Ag1 Ba2 F7 (space group C2/m) by r2SCAN => magnetic moment 0.00 μB per formula unit
Li2Y2NpS6 (space group C2/m) by r2SCAN => magnetic moment 0.00 μB per formula unit
Ba3NiNb2O9 (space group P-3m1) by BEEF-vdW (remark: other calculations of this phase find no net moment) => magnetic moment 2.00 μB per formula unit
Cr3V2O10 (space group P21/c) by r2SCAN+U => magnetic moment 8.00 μB per formula unit
ScIn2Sn (space group P4/mmm) by r2SCAN => magnetic moment 0.00 μB per formula unit
As1 Ba2 Ga1 O3 Zn1 (space group P21/c) by r2SCAN => magnetic moment 0.00 μB per formula unit
Ac1 Br1 S1 (space group Pnma) by r2SCAN+rVV10 => magnetic moment 0.00 μB per formula unit
Cr1 O3 Si1 (space group C2/c) by r2SCAN+U => magnetic moment 0.00 μB per formula unit